First-principles data

Formula & Symmetry & Method & Result \\
\hline
InNb$_3$O$_9$ & Cc & r²SCAN & bulk elastic modulus 126 GPa \\
Cd$_2$O$_6$SbY & R3 & SevenNet-l3i5+D3(BJ) (machine-learned potential) & formation energy -1.93 eV/atom \\